Crystal	Space group	Method	Unit cell volume (20 atoms) [Å³]	Volume per atom [Å³]
InBiS3	Pnma	PBEsol	471.9	23.59